{"formula": "Zn(SCN)2", "sg": "C2/m", "xc": "time-dependent r2SCAN", "energy of the dominant peak in the electron energy-loss spectrum from time-dependent DFT [eV]": 19.9}